In3PAsSb (Cm) by r2SCAN+SOC -> V/N 29.7 Å3/atom
TaHf2W3 intermetallic (P4/mmm) by HSE06 -> V/N 17.8 Å3/atom
Ba2Pt2In3Sn (Cm) by r2SCAN -> V/N 27.3 Å3/atom
SrAgAl4 (Cmcm) by r2SCAN -> V/N 20.5 Å3/atom
TlUO3Cl (P2_1/m) by r2SCAN+rVV10 -> V/N 20.1 Å3/atom
ordered Mg0.2Cd0.4Hg0.4Te (I-4m2) by PET-MAD-S 1.6 (machine-learned potential) -> V/N 35.0 Å3/atom
LaBi2 intermetallic (C2/m) by r2SCAN -> V/N 32.7 Å3/atom
barium cobalt nitride (Ba2CoN2) (C2/m) by r2SCAN -> V/N 20.4 Å3/atom
L12 titanium trialuminide (Pm-3m), under uniaxial strain of -3% in the [110] direction by PET-MAD-S 1.6 (machine-learned potential) -> V/N 15.2 Å3/atom
K3Rh2IrSe6 (C2/m) by r2SCAN -> V/N 22.9 Å3/atom
gadolinium bismuth ruthenium oxide (Gd3BiRu4O14) (R-3m) by r2SCAN -> V/N 12.3 Å3/atom
Ga2TeS4 (I4/m) by r2SCAN+rVV10 -> V/N 23.0 Å3/atom
RuNO2F6 (Cmmm) by HSE06+D3(BJ) -> V/N 13.9 Å3/atom
Mn2CoSn (F-43m) by HSE06 -> V/N 15.2 Å3/atom
Fe2CoAs2P4 (P-1) by r2SCAN -> V/N 13.5 Å3/atom
calcium copper silicide (CaCuSi2) (P6_3/mmc) by MACE-MPA-0 (machine-learned potential) -> V/N 18.2 Å3/atom